Calculated properties

Task: estimate the r²SCAN result for intermetallic La6NiAg2 in P21/c.
Answer: mean Bader atomic volume of lanthanum 31.7 Å³, mean Bader atomic volume of nickel 24.9 Å³ and mean Bader atomic volume of silver 35.8 Å³

Q: What does LDA give for CuBO2(110) surface in I-42d (12.2 Å film)?
A: The E_vac − E_CBM is 4.03 eV.

Q: What does PBEsol+DMFT give for intermetallic TiW2Al6 in C222?
A: The maximum long-time d-shell magnetic moment in the paramagnetic phase is 0.344 μB, the largest unscreened (instantaneous) d-shell local moment is 1.673 μB and the quasiparticle mass enhancement 1/Z is 1.122.

Task: estimate the r²SCAN result for intermetallic TiCuIn2 in P4/mmm.
Answer: ρλ along the worst axis 23.7 ×10⁻¹⁶ Ω m²